First-principles data

a fit to the RPA's screening (on r²SCAN's bands) run on ordered Mg₀.₈Cd₀.₂O [C2/m] finished: inverse range of the screening = 1.45 Å⁻¹
r²SCAN with HSE06 band edges run on lithium metahafnate [C2/c], neodymium replacing lithium (Nd_Li), Wyckoff 4e, x = 0, y = 0.24, z = 0.25 (remark: 4f levels left out) finished: transition level above valence band (+2/+1) = 5.07 eV, transition level below conduction band (+2/+1) = 0.95 eV, transition level above valence band (+1/0) = 5.26 eV, transition level below conduction band (+1/0) = 0.76 eV, transition level above valence band (0/-1) = 5.66 eV, transition level below conduction band (0/-1) = 0.35 eV
r²SCAN+rVV10 run on melt-quenched amorphous AgGeSbTe (atomic ratio Ag:Ge:Sb:Te = 13:19:38:30) (remark: a learned potential made the glass) finished: harmonic heat capacity (100 K) = 0.181 J/(g K), harmonic heat capacity (150 K) = 0.201 J/(g K), harmonic heat capacity (200 K) = 0.210 J/(g K), harmonic heat capacity (250 K) = 0.214 J/(g K), harmonic heat capacity (300 K) = 0.216 J/(g K), harmonic heat capacity (400 K) = 0.219 J/(g K)
r2SCAN run on Y₄PSe₃ [Cmmm] finished: states at the Fermi level = 0.37 per eV per atom
r2SCAN run on Gd₃NbO₇ (gadolinium niobium oxide) [P-1] finished: bulk modulus = 160 GPa
HSE06 run on AgCoS₂ (silver cobalt sulfide) [R-3m], (10-14) surface, top layer S, then AgCo, from the bulk band edges finished: surface ionization energy = 5.41 eV
PET-OMAD-S (machine-learned potential) run on PdAu2In [P4/mmm] finished: shear modulus (Hill average) = 30.02 GPa, Young's modulus (Hill average) = 84.29 GPa, elastic constant C11 = 176.5 GPa, elastic constant C12 = 137.2 GPa, elastic constant C13 = 128.9 GPa, elastic constant C33 = 171.3 GPa
r2SCAN run on AgMg₂AlS₄ (silver magnesium aluminum sulfide) [I-42m], absolute temperature 600 K finished: cubic forces at classical thermal displacements percent of harmonic = 29, four phonon percent of heat carrying phonons scattering = 36, tunnelling percent of conductivity = 16
r²SCAN+rVV10 run on BaSrMgAs₂ (barium strontium magnesium arsenide) [Cmc2₁] finished: hole mass (along c) = 0.45 m_e, hole mass (along a) = 0.74 m_e, hole mass (along b) = 1.4 m_e
TASK run on tellurium disulfide [C2], strained +6.75% in shear between [001] and [010] finished: calculated smallest direct gap = 2.381 eV
PBEsol run on Pt3Ni5 [I-4m2] finished: density = 14.84 g/cm³, mean distance to the nearest neighbour = 2.548 Å, lattice constant a = 3.648 Å, lattice constant c = 14.77 Å, mean distance from the Pt site to its 12 nearest neighbours = 2.603 Å
r2SCAN run on Na₂SmBiS₄ (sodium samarium bismuth sulfide) [P2/m] finished: formation energy = -1.50 eV/atom
r2SCAN run on Ba-Ga-Sn compound BaGa₃Sn [I4mm] finished: reflectance (450 nm) = 63 %, reflectance (550 nm) = 59 %, reflectance (633 nm) = 58 %, reflectance (650 nm) = 58 %
PBEsol run on FrTl₂NbS₄ (francium thallium niobium sulfide) [I-42m], ε_[110] = -0.8%, uniaxial finished: lowest optical phonon at the zone centre (negative if imaginary) = 24.43 cm⁻¹, mean electronic relative permittivity = 5.838, long-wavelength refractive index (mean over directions) = 2.416
HSE06 run on Pb6S2Se3Te [P-3m1] finished: lattice constant a = 4.355 Å, lattice constant c = 21.36 Å
RPA@r²SCAN run on Li-Nb-Ir-Al compound LiNbIrAl [P4₂/mmc] finished: energy relative to the F-43m order = 152.3 meV/atom